Computed values

* C$_2$NV$_3$ (space group C2/m): PBEsol+DMFT electronic heat capacity coefficient γ 11.634 mJ/(mol K²)
* D022 VNi3 (space group I4/mmm): PBEsol+DMFT electronic heat capacity coefficient γ 7.500 mJ/(mol K²)
* Hf$_2$IrO$_8$Ta (space group Cmm2): r²SCAN lowest optical phonon at the zone centre (negative if imaginary) 66.50 cm⁻¹, mean linear thermal expansion coefficient at 300 K 1.621 10⁻⁶/K, mean Grüneisen parameter at 300 K 0.460, heat capacity at constant pressure at 300 K 226.1 J/(mol K), entropy at 298.15 K 232.9 J/(mol K)
* O$_4$PuRb$_4$ (space group C2/m): r2SCAN+rVV10 energy above hull 2 meV/atom, cohesive energy 4.11 eV/atom, states at Fermi level 0.10 per eV per atom, unenhanced Sommerfeld coefficient 2.07 mJ/(mol K²), density 4.33 g/cm³, formation energy with spin-orbit coupling -2.096 eV/atom
* AgCoF$_6$Rh (space group P312): r2SCAN+U vibrational entropy (50 K) 27.9 J/(mol K), vibrational entropy (100 K) 77.4 J/(mol K), vibrational entropy (200 K) 167.4 J/(mol K), vibrational entropy (298 K) 238.5 J/(mol K), vibrational entropy (600 K) 381.6 J/(mol K), vibrational entropy (1000 K) 493.2 J/(mol K)
* CoNiPt$_2$ (space group P4/mmm): PBEsol+DMFT electronic heat capacity coefficient γ 61.28 mJ/(mol K²)
* CuO$_3$Sc (space group R$\bar{3}$c), using the GdCuO$_3$ cell parameters: PBEsol+DMFT electronic heat capacity coefficient γ 5.210 mJ/(mol K²)
* AcOSe$_2$V (space group C2/m): r²SCAN energy above hull 16 meV/atom, cohesive energy 5.44 eV/atom, states at Fermi level 0.07 per eV per atom, unenhanced Sommerfeld coefficient 0.90 mJ/(mol K²), density 7.31 g/cm³, formation energy with spin-orbit coupling -2.221 eV/atom
* Sc5Ge4 (space group Pnma): r²SCAN energy above hull 0.0 meV/atom, cohesive energy 4.89 eV/atom, states at Fermi level 0.45 per eV per atom, unenhanced Sommerfeld coefficient 9.45 mJ/(mol K²), density 4.80 g/cm³
* Gd2AuAl6Si4 (space group R-3m): r²SCAN energy above hull 0.0 meV/atom, cohesive energy 4.41 eV/atom, states at Fermi level 0.25 per eV per atom, unenhanced Sommerfeld coefficient 7.5 mJ/(mol K²), density 5.07 g/cm³, formation energy with spin-orbit coupling -0.443 eV/atom
* AuPdRhSn (space group Pmmm): r²SCAN energy above hull 47 meV/atom, cohesive energy 4.36 eV/atom, states at Fermi level 0.30 per eV per atom, unenhanced Sommerfeld coefficient 2.84 mJ/(mol K²), density 13.3 g/cm³, formation energy with spin-orbit coupling -0.305 eV/atom
* Ca$_2$CoLa$_2$ (space group P4/mmm): r²SCAN energy above hull 68 meV/atom, cohesive energy 3.32 eV/atom, states at Fermi level 0.88 per eV per atom, unenhanced Sommerfeld coefficient 10.35 mJ/(mol K²), density 4.04 g/cm³
* AuBaSn$_4$ (space group Cmcm): r²SCAN energy above hull 128 meV/atom, cohesive energy 3.42 eV/atom, states at Fermi level 0.47 per eV per atom, unenhanced Sommerfeld coefficient 6.66 mJ/(mol K²), density 7.75 g/cm³, formation energy with spin-orbit coupling -0.344 eV/atom
* orthorhombic dicalcium silicide (Ca2Si) (space group Pnma): r2SCAN, harmonic, at constant volume harmonic heat capacity at 298 K by r2SCAN 70.2 J/(mol K)
* La2Co3Ni (space group R-3m): PBEsol+DMFT electronic heat capacity coefficient γ 30.684 mJ/(mol K²)
* N$_3$ScTi$_2$ (space group Immm): PBEsol+DMFT electronic heat capacity coefficient γ 5.922 mJ/(mol K²)